{"compound": "BeTa3Ga", "space_group": "Cmmm, no. 65", "method": "PET-OMat-S (machine-learned potential)", "unit cell volume (Z = 4) [Å³]": 310.5, "volume per atom [Å³]": 15.53}
{"compound": "TaNb2AsO10", "space_group": "Pm, no. 6", "method": "GGA-PBEsol", "unit cell volume (Z = 1) [Å³]": 185.5}
{"compound": "Mg2HgCd2Se5", "space_group": "I-4m2, no. 119", "method": "r2SCAN+rVV10", "unit cell volume [Å³]": 551.0, "number of atoms in the cell": 20}
{"compound": "Ir2Zn3Sn2", "space_group": "P63/mmc, no. 194", "method": "r²SCAN", "unit cell volume [Å³]": 247.1, "number of atoms in the cell": 14}
{"compound": "SrCaC2O6", "space_group": "Pmc21, no. 26", "method": "GGA-PBE", "unit cell volume [Å³]": 256.2, "number of formula units Z": 2}
{"compound": "CuCN", "space_group": "P6mm", "method": "BLYP", "remark": "doubtful: it relaxed to a cell whose proportions differ from the given one's by over 8%", "unit cell volume (3 atoms) [Å³]": 58.54}
{"compound": "Cu2FeVO4", "space_group": "P21/m, no. 11", "method": "r²SCAN", "unit cell volume (Z = 2) [Å³]": 177.9}
{"compound": "CaYPt2", "space_group": "Fm-3m, no. 225", "method": "r²SCAN", "unit cell volume [Å³]": 332.8, "number of atoms in the cell": 16}
{"compound": "W4Ga", "space_group": "R-3m, no. 166", "method": "r²SCAN", "unit cell volume (hexagonal axes, Z = 3) [Å³]": 234.5}
{"compound": "Fe3Rh2Al", "space_group": "P4/mmm, no. 123", "method": "r²SCAN", "unit cell volume (6 atoms) [Å³]": 76.56}
{"compound": "Ta2W3", "space_group": "I4/mmm, no. 139", "method": "r²SCAN", "unit cell volume [Å³]": 166.2, "number of atoms in the cell": 10}
{"compound": "Rb2KNbO8", "space_group": "I-42m, no. 121", "method": "GGA-PBEsol", "unit cell volume [Å³]": 382.2, "number of atoms in the cell": 24}
{"compound": "CuZnO2", "space_group": "Pmmn, no. 59", "method": "GGA-PBEsol", "unit cell volume (8 atoms) [Å³]": 75.91}
{"compound": "Nb3WSe8", "space_group": "Cm, no. 8", "method": "rVV10", "unit cell volume (Z = 2) [Å³]": 537.4}
{"compound": "GeSiN2O", "space_group": "Cc, no. 9", "method": "GGA-PBE", "unit cell volume [Å³]": 263.3, "number of atoms in the cell": 20, "volume per atom [Å³]": 13.16}
{"compound": "RuCoSi2", "space_group": "P21, no. 4", "method": "PET-OMat-S (machine-learned potential)", "unit cell volume (8 atoms) [Å³]": 97.05, "volume per atom [Å³]": 12.13}
{"compound": "In4AsBi3", "space_group": "P-43m, no. 215", "method": "GGA-PBEsol", "unit cell volume (Z = 1) [Å³]": 282.4, "volume per atom [Å³]": 35.30}
{"compound": "Sn3Ge2", "space_group": "Imm2, no. 44", "method": "HSE", "unit cell volume [Å³]": 601.2, "number of formula units Z": 4, "volume per atom [Å³]": 30.06}
{"compound": "RbMgP", "space_group": "P4/nmm, no. 129", "method": "LAK", "unit cell volume (6 atoms) [Å³]": 158.7}
{"compound": "Ca2CoNbO6", "space_group": "R-3", "method": "r2SCAN+U", "unit cell volume (hexagonal axes) [Å³]": 331.5, "number of formula units Z": 3}
{"compound": "Pb2HfNbO6", "space_group": "P4/mmm, no. 123", "method": "SevenNet-l3i5 (machine-learned potential)", "unit cell volume [Å³]": 141.7, "number of formula units Z": 1}
{"compound": "NpPt2Si2", "space_group": "I4/mmm, no. 139", "method": "r²SCAN", "unit cell volume [Å³]": 174.4, "number of formula units Z": 2}
{"compound": "Ni3Si4", "space_group": "R-3m, no. 166", "method": "r²SCAN", "unit cell volume (hexagonal axes, 21 atoms) [Å³]": 268.1}
{"compound": "Mg3Ag2Hg", "space_group": "P4/mmm, no. 123", "method": "r2SCAN+rVV10", "unit cell volume [Å³]": 111.1, "number of formula units Z": 1}